Computed values

Formula  Symmetry  System  Method  Remark  Result
MgSiB4  Pmmm  -  MACE-MPA-0 (machine-learned potential)  -  volume per atom 8.9 Å³ per atom
amorphous 65.8SiO2-17.4Al2O3-16.8B2O3 (mol%)  -  -  r²SCAN+rVV10  a learned potential made the glass  longitudinal speed of sound 5.59 km s⁻¹; transverse sound speed cT 3.33 km s⁻¹
Cu2NiSiO5  C2/m  T = 600 K  r²SCAN+U  -  median phonon mean free path for heat conduction 23 nm; median group velocity of heat-carrying phonons 3.4 km s⁻¹; median heat-carrier lifetime 5.8 ps
ZrMoO5  C2/c  -  r²SCAN  -  NN Mo–O separation 1.76 Å; NN Zr–O separation 1.99 Å